Task: estimate the r²SCAN+rVV10 result for CaYAgTe2S in Cmcm.
Answer: effective mass of holes in the a direction 0.49 m_e, hole eff. mass (b direction) 0.56 m_e and hole effective mass along the c axis 0.91 m_e

Q: What does HSE06 hybrid DFT give for Mg1 S2 Zn1 in I-42d, no. 122?
A: The mean atomic volume is 21.4 Å³ per atom.